Calculated properties

With AM05, we obtain for TaHfCo₃Ga (P6̄m2) an average volume per atom of 13.1 A^3/atom.